formula  space group  theory  result
Ba7Bi4O  C2/m  HSE06 + SOC  intrinsic Seebeck coefficient along the direction of highest electrical conductivity at 600 K -909 μV K⁻¹; intrinsic Seebeck coefficient along the direction of highest electrical conductivity at 900 K -644 μV K⁻¹; thermoelectric power of the undoped crystal along its second-best conducting axis at 600 K -423 μV K⁻¹; thermoelectric power of the undoped crystal along its second-best conducting axis at 900 K -331 μV K⁻¹; Seebeck coefficient α without doping (third most conductive axis, T = 600 K) -667 μV K⁻¹; Seebeck coefficient α without doping (third most conductive axis, T = 900 K) -468 μV K⁻¹
YSc4Mg15  P4/mmm  r²SCAN  average Bader charge of Y 0.95 e; average Bader charge of Sc 0.88 e; average Bader charge of Mg -0.30 e